1. rhombohedral Ag5Pt3 [R-3m, No. 166]: r2SCAN calculated band gap 0.00 eV
2. trigonal In2N2NbTi3 (0001) surface [P3m1, No. 156]: LDA surface energy 2.00 J/m²
3. triclinic Br8Ge2NaPu [P-1, No. 2]: r2SCAN+U quadrupole coupling size (Ge) 44.3 MHz, highest NQR line (Ge) 7.32 MHz
4. orthorhombic GaO6Sc2Ti [Pbcm, No. 57]: r2SCAN+U net magnetic moment 0.00 μB per atom
5. I2Zn, atomically thin sheet: WC mean electron effective mass 0.38 electron masses
6. V2AlC MAX phase [P63/mmc]: PBEsol resistivity at 300 K of a square wire 8 nm wide 21.0 μΩ cm
7. trigonal Ag2AlInO4 [P-3m1, No. 164], vacant Al site, in equilibrium with the phases into which the crystal would decompose: r2SCAN with HSE06 band edges (remark: further charges may be stable) formation energy with Fermi level at valence band top (charge +1) 4.48 eV, formation energy with Fermi level at valence band top (charge -1) 5.29 eV, formation energy with Fermi level at valence band top (charge -2) 5.71 eV, formation energy with Fermi level at valence band top (charge -3) 7.11 eV
8. orthorhombic Ag2Br5Na2 [Ima2, No. 46]: r2SCAN+rVV10 electrons per atom (filled shells, Ag 4d) 9.8, band centre from the Fermi level (filled shells, Ag 4d) -2.84 eV, electrons per atom (filled shells, Br 4p) 5.6, band centre from the Fermi level (filled shells, Br 4p) -2.23 eV
9. Ag2InAlTe4 [I-4], Au substituting for Ag (site 1 of 2), 1 in 10: PBEsol calculated widest gap near the Fermi level 0.488 eV, calculated gap between filled and empty levels 0.488 eV
10. cubic HfO6RhSr2 [Fm-3m, No. 225]: r2SCAN magnon bandwidth 245 meV
11. cubic AlSb(100) on top of tetragonal AlInAs2(100) [zincblende (110)]: r2SCAN+rVV10 with HSE06 band edges valence offset (film less substrate) 0.60 eV, conduction offset (film less substrate) 0.75 eV
12. interface between Rh2Si and Si(110): r2SCAN with HSE06 band edges (remark: this method failed its lab check) electron barrier 0.57 eV, hole barrier 0.55 eV